Computed values

SrCa2MoN4 [Pmn21]; r²SCANh; calculated band gap Eg 3.65 eV
rhombohedral SnSb2S2Te2 [R3m], +0.8% [1-100] uniaxial strain; r²SCAN+rVV10 (remark: doubtful: the gap is so narrow that the bands may be crossed or inverted); calculated band gap Eg 0.09 eV
orthorhombic FeBaN [Cmcm]; HSE06; calculated band gap Eg 0.29 eV
orthorhombic Ga2InAsPSb [Pmn21], superlattice period 2 + 2; r²SCAN; calculated band gap Eg 0.21 eV
orthorhombic TiCaS3 [Pnma]; r²SCAN; calculated band gap Eg 0.54 eV
V4Rh4As3P [Pm], on the lattice of Nb4Rh4As3P; HISS; calculated band gap Eg 0.00 eV
monoclinic HfSiF8 [P21]; r²SCAN+rVV10; calculated band gap Eg 7.53 eV
orthorhombic TlRbCsSb [Imm2], (010)-oriented surface, film thickness 6.2 Å; TM; calculated band gap Eg 0.33 eV
NaCl-type CuBr; HSE06; calculated band gap Eg 1.99 eV [measured: CuBr (zincblende, F-43m): band gap = 3.1 eV (low-temperature data where available)]
monoclinic In2SrCl4 [C2/m]; HSE06; calculated band gap Eg 3.32 eV
rhombohedral Zn3Cd2STe4 [R3m], (11-20)-oriented surface, film thickness 6.5 Å; HSE06; calculated band gap Eg 2.51 eV
rhombohedral Lu4Na4SeS7 [R3m]; HSEsol; calculated band gap Eg 3.07 eV
1T-VTe2; LDA; calculated band gap Eg 0.00 eV
CuGaO2 [I-42d]; HISS (remark: doubtful); calculated band gap Eg 1.36 eV [measured: CuGaO2 (phase not stated): optical gap = 3.6 eV (direct absorption edge, at F and L points)]
monoclinic Cr2Ta2C3 [C2/m]; r²SCAN; calculated band gap Eg 0.00 eV
cubic Al12Ti [Im-3], (001)-oriented surface, film thickness 7.6 Å; HSE06; calculated band gap Eg 0.00 eV
tetragonal Pb2HfCaO6 [P4mm]; WC; calculated band gap Eg 1.00 eV
KInSn4S10 [C2/m]; r²SCAN+rVV10; calculated band gap Eg 1.80 eV
monoclinic In6AuNiCoPd [Pm]; GGA-PBEsol; calculated band gap Eg 0.00 eV
baddeleyite-type TiO2; HSE06; calculated band gap Eg 3.92 eV [measured: TiO2 (TiO2(B)): band gap = 3.0 eV (n-type)]
orthorhombic NbMg3O4 [Cmmm]; GGA-PBEsol (remark: doubtful: a missing or small moment may come from starting with too little spin, or none); calculated band gap Eg 0.00 eV
orthorhombic In2Ag9Sr3 [Immm]; r²SCAN; calculated band gap Eg 0.00 eV
monoclinic Bi2STeSe [P2/m]; MVS; calculated band gap Eg 0.82 eV
monoclinic Pb2LiBr4Cl [C2/m]; HSE06; calculated band gap Eg 3.73 eV